r2SCAN meta-GGA run on cubic LiMgPtAl (#216) finished: mass per unit volume = 7.07 g/cm³, decomposition energy ΔEd (compound minus competing phases) = -3 meV per atom, crystal binding energy relative to isolated atoms = 3.92 eV atom⁻¹, density of states at the Fermi energy = 0.31 per eV per atom
r2SCAN meta-GGA run on hexagonal GdZnAl (#186) finished: mass per unit volume = 6.56 g/cm³, decomposition energy ΔEd (compound minus competing phases) = 8 meV per atom, crystal binding energy relative to isolated atoms = 3.51 eV atom⁻¹, density of states at the Fermi energy = 0.12 per eV per atom
r2SCAN+rVV10 run on NaInTe2 (I-42d) finished: mass per unit volume = 4.39 g/cm³, decomposition energy ΔEd (compound minus competing phases) = 23 meV per atom, crystal binding energy relative to isolated atoms = 2.90 eV atom⁻¹
r2SCAN+rVV10 run on metavariscite AlPO4·2H2O finished: mass per unit volume = 2.56 g/cm³, decomposition energy ΔEd (compound minus competing phases) = -13 meV per atom, crystal binding energy relative to isolated atoms = 4.82 eV atom⁻¹; vs observed: density 2.54 g/cm³ (metavariscite, specific gravity of mineral)
rev-vdW-DF2 run on Y(OH)2Br (P21/m) finished: mass per unit volume = 4.43 g/cm³, decomposition energy ΔEd (compound minus competing phases) = -35 meV per atom
r2SCAN+rVV10 run on rhombohedral Cs3AuTe2 (#167) finished: mass per unit volume = 4.65 g/cm³, crystal binding energy relative to isolated atoms = 2.88 eV atom⁻¹
r2SCAN+U run on Ba3MnNb2O9 (P-3m1) finished: mass per unit volume = 6.27 g/cm³; vs observed: density 6.337 g/cm³ (perovskite, theoretical density from lattice constants)
r2SCAN meta-GGA run on hexagonal ZnMoN2 (#186) finished: mass per unit volume = 7.52 g/cm³, decomposition energy ΔEd (compound minus competing phases) = 15 meV per atom, crystal binding energy relative to isolated atoms = 4.59 eV atom⁻¹